First-principles data

Crystal & Symmetry & Method & Result \\
\hline
SrMn$_6$O$_{11}$ & Cmc2$_1$ & r2SCAN+U shifted to the HSE06 gap & refractive index at 589 nm for light polarized along a 3.83; refractive index along the b axis at 589 nm 4.58; refractive index n$_c$ at 589 nm 3.61 \\
NaAgCO$_3$ & C2/c & r2SCAN shifted to the HSE06 gap & refractive index along the b axis at 589 nm 1.88; principal refractive index at 589 nm (axis inclined 29° to c) 1.91; refractive index at 589 nm in a direction 42° from the a axis 1.94 \\
BaCuInS3 & Cmcm & r2SCAN shifted to the HSE06 gap & refractive index at 589 nm for light polarized along a 2.87; refractive index along the b axis at 589 nm 2.60; refractive index n$_c$ at 589 nm 2.87 \\
LiTlO & Pmmn & r2SCAN+rVV10 shifted to the HSE06 gap & refractive index at 589 nm for light polarized along a 3.54; refractive index along the b axis at 589 nm 5.14; refractive index n$_c$ at 589 nm 3.55 \\
RbPtPaSe$_3$ & Cmcm & r2SCAN+rVV10 shifted to the HSE06 gap & refractive index at 589 nm for light polarized along a 3.33; refractive index along the b axis at 589 nm 2.91; refractive index n$_c$ at 589 nm 5.26 \\
Na$_2$Cu$_2$(P$_2$O$_7$)F$_2$ & C2/c & r2SCAN shifted to the HSE06 gap & refractive index at 589 nm in a direction 24° from the a axis 1.61; refractive index along the b axis at 589 nm 1.62; principal refractive index at 589 nm (axis inclined 33° to c) 1.64 \\
manganese(III) carbonate & P1 & r2SCAN+U shifted to the HSE06 gap & principal refractive index at 589 nm (axis inclined 61° to c) 1.78; refractive index at 589 nm in a direction 22° from the a axis 1.96; principal refractive index at 589 nm (axis inclined 37° to c) 2.19 \\
Ba$_2$GeO$_2$S$_2$ & P2$_1$/m & r2SCAN shifted to the HSE06 gap & refractive index along the b axis at 589 nm 2.01; refractive index at 589 nm nearly parallel to a* 2.06; principal refractive index at 589 nm (axis inclined 5° to c) 2.17 \\
RbPdRu$_2$O$_8$ & C2/m & r2SCAN shifted to the HSE06 gap & refractive index at 589 nm in a direction 15° from the a axis 2.14; refractive index along the b axis at 589 nm 3.16; principal refractive index at 589 nm (axis inclined 27° to c) 2.08 \\
SrGa$_2$I$_4$ & C2/m & r2SCAN+rVV10 shifted to the HSE06 gap & n (λ = 589 nm, E nearly ⊥ ab) 2.34; refractive index along the b axis at 589 nm 2.38; refractive index at 589 nm in a direction 9° from the a axis 2.39 \\
YScSi4CN6 & P63mc & r2SCAN shifted to the HSE06 gap & ordinary refractive index at 589 nm 2.40; refractive index n$_c$ at 589 nm 2.35 \\
C$_{12}$H$_{16}$CoN$_2$O$_8$ & Imm2 & r2SCAN+rVV10 shifted to the HSE06 gap & refractive index at 589 nm for light polarized along a 1.71; refractive index along the b axis at 589 nm 1.64; refractive index n$_c$ at 589 nm 1.87 \\